DFT results

Cu3Sc (R-3m) / r²SCAN / real dielectric function ε1(633 nm) -7.4 / imaginary part of the dielectric function at 633 nm 13
Pt3Si (C2/m) / r²SCAN / real dielectric function ε1(633 nm) 4.9 / imaginary part of the dielectric function at 633 nm 29
Al3PtZr3Ge2 (P-62m) / r²SCAN / real dielectric function ε1(633 nm) 4.2 / imaginary part of the dielectric function at 633 nm 26
Al5Ir2Y (Immm) / r²SCAN / real dielectric function ε1(633 nm) -4.7 / imaginary part of the dielectric function at 633 nm 21
AuCo2Hf (P4/mmm) / r²SCAN / real dielectric function ε1(633 nm) 15 / imaginary part of the dielectric function at 633 nm 35